DFT results

CrReO5 (space group P4/n); r²SCAN+U; cell volume: 174.6 Å³; number of atoms in the cell: 14; volume per atom: 12.47 Å³
LiNbRhTl (space group F-43m); PBE0; cell volume V: 253.1 Å³; number of formula units Z: 4
PdIr2Si2 (space group P-3m1); DFT (PBEsol); conventional cell volume: 71.45 Å³; number of formula units Z: 1
CuAlSiSe4 (space group I-4); r2SCAN meta-GGA; unit-cell volume: 325.5 Å³; number of atoms in the cell: 14
LiBePO<sub>4</sub> (space group Pc); HSE06 hybrid DFT; unit cell volume: 139.4 Å³; number of atoms in the cell: 14
BaEu<sub>4</sub>Ca (space group P4/mmm); DFT (PBEsol); cell volume V: 248.0 Å³; number of atoms in the cell: 6
WPtTe<sub>4</sub> (space group Cm); DFT-LDA; conventional cell volume: 301.2 Å³; number of atoms in the cell: 12
Mo4WAl (space group C2/m); HSE06 hybrid DFT; unit-cell volume: 184.1 Å³; number of formula units Z: 2
Ge<sub>3</sub>SiO<sub>8</sub> (space group C2/m); r2SCAN meta-GGA; unit cell volume: 213.8 Å³; number of atoms in the cell: 24; volume per atom: 8.910 Å³
Pb<sub>4</sub>SeTe<sub>3</sub> (space group P4/mmm); DFT (PBEsol); cell volume: 258.0 Å³; number of formula units Z: 1; volume per atom: 32.25 Å³
AgZnSeH (space group R-3m); DFT (PBEsol); conventional cell volume (hexagonal axes, 24 atoms): 383.3 Å³
Cu<sub>5</sub>Al<sub>4</sub> (space group I4/mmm); EAM (force field); cell volume (18 atoms): 227.4 Å³
MgZn<sub>2</sub>Mn<sub>3</sub>O<sub>8</sub> (space group P1); r²SCAN+U; volume of the unit cell (14 atoms): 145.6 Å³; volume per atom: 10.40 Å³
cooperite (PtS); GFN1-xTB (tight binding) (remark: doubtful: it relaxed to a cell whose proportions differ from the given one's by over 8%); cell volume V: 74.54 Å³; number of formula units Z: 2
Sr<sub>2</sub>TiSnO<sub>6</sub> (space group Fm-3m); rigid-ion Morse (force field); unit cell volume (40 atoms): 509.4 Å³
CaMg<sub>3</sub>H<sub>8</sub> (space group Immm); DFT (PBEsol); volume of the conventional unit cell (24 atoms): 269.5 Å³; volume per atom: 11.23 Å³
NbPdGe (space group Pnma); r2SCAN meta-GGA; cell volume V: 190.3 Å³; number of atoms in the cell: 12
K<sub>2</sub>Mg<sub>2</sub>BiSb (space group P4/nmm); rev-vdW-DF2; volume of the conventional unit cell (12 atoms): 388.9 Å³; volume per atom: 32.41 Å³
ZrPtS4 (space group C2/m); r²SCAN+D3(BJ); unit-cell volume: 247.3 Å³; number of formula units Z: 2
Ca<sub>2</sub>Cd<sub>3</sub>Cu<sub>2</sub> (space group C2/m); PET-OMat-S (machine-learned potential); unit cell volume (14 atoms): 310.9 Å³
Lu<sub>2</sub>FeIr<sub>5</sub>B<sub>2</sub> (space group P4/mbm); r2SCAN meta-GGA; unit cell volume (20 atoms): 277.8 Å³
Zn3PtGa4 (space group P4/mmm); vdW-DF2 (remark: doubtful: it relaxed to a cell whose proportions differ from the given one's by over 8%); unit cell volume (8 atoms): 171.7 Å³; volume per atom: 21.46 Å³
Ba<sub>2</sub>CdAs<sub>2</sub> (space group Pmmn); r2SCAN meta-GGA; cell volume V: 328.9 Å³; number of atoms in the cell: 10; volume per atom: 32.89 Å³
POI3 (space group Pnma); PBE+D3; conventional cell volume: 674.8 Å³; number of atoms in the cell: 20